Computed values

SrWN3 (P1) by r²SCAN (remark: signs depend on the cell's orientation) → electro-optical coefficient r11 -10.7 pm/V, electro-optical coefficient r33 9.61 pm/V, electro-optical coefficient r13 5.21 pm/V, electro-optical coefficient r51 4.90 pm/V, electro-optical coefficient r32 3.31 pm/V, electro-optical coefficient r53 2.70 pm/V
ceria (CeO2), shear strain of +3% between the [001] and [110] directions by PBEsol+D4 → static dielectric constant 27.7; vs experiment: unstrained CeO2 (Fm-3m): static permittivity = 26 (bulk)
Cd3Mg2Se4Te (Imm2) by r²SCAN+D3(BJ)-ATM+SOC → V/N 28.5 Å3/atom
Si(111) contacted by Pt2Ge by r²SCAN with HSE06 band edges → n-type barrier height 1.00 eV, p-type barrier height 0.12 eV
Zr3ZnGa3 (C2/m) by r²SCAN → single-crystal elastic constant C46 -1.6 GPa
La3AgO6 (P2/m), O self-interstitial (O_i) by HSE06 (remark: further charges may be stable) → (2+/0) charge transition level above the VBM 0.95 eV, (2+/0) charge transition level below the CBM 1.52 eV, (0/2−) charge transition level above the VBM 1.95 eV, (0/2−) charge transition level below the CBM 0.51 eV
CaZn6 (Pnma) by r²SCAN → mean Bader effective charge Q_B of Ca 1.34 e, mean Bader effective charge Q_B of Zn -0.22 e
Hf2RhZn (P4/mmm) by r²SCAN → number of electrons in occupied 5d states per Hf atom 3.2, mean energy of the filled hafnium 5d states measured from the Fermi level -2.59 eV, number of electrons in occupied 4d states per Rh atom 8.3, mean energy of the filled rhodium 4d states measured from the Fermi level -3.25 eV, number of electrons in occupied 3d states per Zn atom 9.9, mean energy of the filled zinc 3d states measured from the Fermi level -7.66 eV